DFT results

DFT-r2SCAN gives W$_4$Nb$_3$Mo in Cm a shortest W–neighbor distance in the first coordination shell of 2.745 Å and a distance from tungsten to the furthest atom in its first coordination sphere of 2.812 Å.